Calculated properties

Within DD-RSH-CAM, hydrogen at an interstitial site (H_i) in PbTiO3 (No. 15) is found to have a donor level (+/0) above E_v of 3.65 eV and an acceptor level (0/-) above E_v of 3.96 eV.
Within r²SCAN, Ni3V2S8 (Pbam) is found to have a c-axis hole effective mass of 1.6 m0, a hole effective mass along [010] of 2.8 m0 and a hole effective mass along [100] of 3.6 m0.